With r²SCAN, we obtain for AlCo8 (I4/mmm) a density ρ of 8.30 g cm⁻³, a cohesion energy of 4.67 eV per atom and a total DOS at the Fermi energy of 0.57 per eV per atom.
Calculations on CoSnWO6 (P-31c) with r2SCAN+U+rVV10 yield a density ρ of 7.63 g cm⁻³ and a decomposition energy ΔEd (compound minus competing phases) of 82 meV per atom.